- glassy In₀.₆₇Mg₀.₁₉W₀.₁₄O₁.₆₂: r²SCAN+rVV10 (remark: a learned potential made the glass; this method failed its lab check; its conductivities tend to be low) κAF at 100 K 0.414 W m-1 K-1, κAF at 150 K 0.548 W m-1 K-1, κAF at 200 K 0.640 W m-1 K-1, κAF at 250 K 0.703 W m-1 K-1, κAF at 400 K 0.799 W m-1 K-1, κAF at 500 K 0.827 W m-1 K-1